Computed values

Task: estimate the r²SCAN result for Ti2MoPt (P4/mmm).
Answer: energy above the ground-state hull 30 meV/atom, crystal binding energy relative to isolated atoms 5.84 eV/atom, Fermi-level density of states 0.52 per eV per atom, bare linear specific-heat coefficient γ_b 4.92 mJ/(mol K²), ρ_calc 10.4 g cm⁻³ and formation energy E_f calculated with spin–orbit coupling (SOC) -0.671 eV/atom

Q: What does r²SCAN give for MgRh₂B₂ (Fddd)?
A: The energy above the ground-state hull is 62 meV/atom, the crystal binding energy relative to isolated atoms is 5.43 eV/atom, the Fermi-level density of states is 0.06 per eV per atom, the bare linear specific-heat coefficient γ_b is 0.70 mJ/(mol K²) and the ρ_calc is 6.26 g cm⁻³.

Q: What does PBEsol+DMFT give for NbPtCu₄ (F4̄3m) (-1.6% biaxial strain in the (110) plane)?
A: The Sommerfeld coefficient is 10.542 mJ/(mol K²).

Task: estimate the r2SCAN+rVV10 result for Sr₄AuSb₂ (R3̄m).
Answer: energy above the ground-state hull 78 meV/atom, crystal binding energy relative to isolated atoms 3.50 eV/atom, Fermi-level density of states 0.40 per eV per atom, bare linear specific-heat coefficient γ_b 6.58 mJ/(mol K²), ρ_calc 5.49 g cm⁻³ and formation energy E_f calculated with spin–orbit coupling (SOC) -1.039 eV/atom